Simulation summary

Task: estimate the r2SCAN+rVV10 result for MnAg₃Se₄ (I4̄2m, tetragonal).
Answer: total magnetic moment 2.08 μB/formula unit

Q: What does HSE give for K₂Bi₃Sc₂TiOs₃O₁₈ (P3, trigonal)?
A: The total magnetic moment is 0.00 μB/formula unit.

Q: What does r2SCAN+rVV10 give for Tl2Ti4O9 (P-1)?
A: The total magnetic moment is 0.00 μB/formula unit.

Task: estimate the r2SCAN+rVV10 result for TiO₂(HF)·H₂O (P1̄, triclinic).
Answer: total magnetic moment 0.00 μB/formula unit

Q: What does optPBE-vdW give for NaSmSe₂ (R3̄m, rhombohedral) (remark: other calculations of this phase find no net moment)?
A: The total magnetic moment is 5.0 μB/formula unit.

Task: estimate the r²SCAN result for Co3Rh5 (P-6m2).
Answer: total magnetic moment 3.0 μB/formula unit

Task: estimate the r²SCAN result for K₂Hg₆Sn (P3̄m1, trigonal).
Answer: total magnetic moment 0.00 μB/formula unit

Task: estimate the HSE result for La₂NBr₂F (Ibam, orthorhombic).
Answer: total magnetic moment 0.00 μB/formula unit

Q: What does GGA-PBEsol give for LuSc3C3 (R3c)?
A: The total magnetic moment is 0.00 μB/formula unit.

Q: What does r²SCAN give for Sc₃ZrO (P4/mmm, tetragonal)?
A: The total magnetic moment is 0.00 μB/formula unit.

Q: What does r²SCAN give for AgEuHfWO₆ (F4̄3m, cubic) (remark: another spin order may be lower)?
A: The total magnetic moment is 6.82 μB/formula unit.

Q: What does r2SCAN+U give for Na₃₂Mn₇O₂₈(CO₄) (P1, triclinic) (remark: the magnetic order is undecided)?
A: The total magnetic moment is 21.00 μB/formula unit.